Mg₂GeSiN₄ in I4̄, tetragonal by GAM → cell volume 181.7 Å³, number of formula units Z 2
PtGe in P213 by SevenNet-l3i5 (machine-learned potential) → cell volume 131.8 Å³, number of atoms in the cell 8, volume per atom 16.48 Å³
Pd₂Au₅Ag₂ in C2/m, monoclinic by r2SCAN → cell volume 303.5 Å³, number of atoms in the cell 18, volume per atom 16.86 Å³
Ba2AuN in R-3m by r2SCAN → cell volume (hexagonal axes) 338.4 Å³, number of atoms in the cell 12
BaGa in Imma, orthorhombic by PBEsol → cell volume 238.2 Å³, number of atoms in the cell 8, volume per atom 29.78 Å³
WMo in Fd3̄m, cubic by r²SCAN+SOC → cell volume 252.5 Å³, number of atoms in the cell 16
BaCo₂Ge₂ in I4/mmm, tetragonal by r2SCAN → cell volume (10 atoms) 195.8 Å³
CoHPO₃·H₂O in Pca2₁, orthorhombic by r²SCAN+U+rVV10 → cell volume (72 atoms) 704.2 Å³, volume per atom 9.780 Å³
MoPt₅Si in P4/mmm, tetragonal by r2SCAN → cell volume (Z = 1) 107.9 Å³, volume per atom 15.41 Å³
Cs₂NiI₆ in Fm3̄m, cubic by r²SCAN+rVV10 → cell volume 1388 Å³, number of atoms in the cell 36
MgCd(SeO3)2 in P21/c by r2SCAN → cell volume 249.0 Å³, number of atoms in the cell 20
Tl2CuBeCl6 in P21/m by r²SCAN+rVV10 → cell volume (Z = 2) 499.0 Å³
HfZrTi₄N₆ in C2/m, monoclinic by PBEsol → cell volume 243.3 Å³, number of formula units Z 2
Ba₄ZnAg₂Al in Cm, monoclinic by PBEsol → cell volume (32 atoms) 1096 Å³
CsAgCl₃ in I4/mcm, tetragonal by r2SCAN → cell volume 555.8 Å³, number of formula units Z 4
InMoO₄ in P2/c, monoclinic by r²SCAN+rVV10 → cell volume (Z = 2) 140.9 Å³, volume per atom 11.74 Å³
NiPt₂Sn₈ in P1̄, triclinic by r2SCAN → cell volume 255.0 Å³, number of formula units Z 1
Rb₂NaIrO₆ in Fm3̄m, cubic by SevenNet-0 (machine-learned potential) → cell volume (40 atoms) 630.6 Å³, volume per atom 15.76 Å³
In₃GaP₄ in Cm, monoclinic by r2SCAN → cell volume 388.8 Å³, number of atoms in the cell 16
CdZn2S2Se in P3m1 by PBEsol+D3(BJ) → cell volume (6 atoms) 128.2 Å³, volume per atom 21.36 Å³
Ga₂Se₃ in I4₁md, tetragonal by r²SCANh → cell volume 560.6 Å³, number of atoms in the cell 20
AlB2-type CaSi2 in P6/mmm by PBEsol → cell volume 59.40 Å³, number of atoms in the cell 3
Mg4PdZn2 in R-3m by PBEsol → cell volume (hexagonal axes) 382.7 Å³, number of formula units Z 3, volume per atom 18.23 Å³
Rb₃VSe₄ in Pnma, orthorhombic by r²SCAN+rVV10 → cell volume (32 atoms) 1061 Å³, volume per atom 33.15 Å³